Computed values

CaSnO3 (Pnma), Al on Sn's site by r2SCAN with HSE06 band edges -> emission bandwidth at room temperature for electron capture by a center of charge 0 0.65 eV
Zn3BeSe4 (P-43m), Be vacancy by r2SCAN with HSE06 band edges -> no. of unpaired electrons for defect charge -1 1, no. of unpaired electrons for defect charge -2 0.00